[r2SCAN+rVV10] MnF₅ in #4: volume of the unit cell (Z = 4) = 295.4 Å³